Calculated properties

compound  symmetry  method  result
Sr2CuAu4Al3  P-4m2  r2SCAN meta-GGA  real permittivity ε′ at 633 nm -15; ε″(633 nm) 14
vanadyl difluoride  P1  r²SCAN+U  Bader volume averaged over V sites 7.0 Å^3; Bader volume averaged over O sites 14.9 Å^3; Bader volume averaged over F sites 13.8 Å^3